formula  theory  Ec(second layer) - Ec(first layer) [eV]  Ev(first layer) - Ev(second layer) [eV]  computed Eg(first layer) [eV]  computed Eg(second layer) [eV]
interface of In0.9375Ga0.0625As0.9375Sb0.0625 with In0.625Al0.1875Ga0.1875As0.75Sb0.25 on InAs(001)  HSE06 with spin–orbit coupling  0.360  -0.0799  0.202  0.481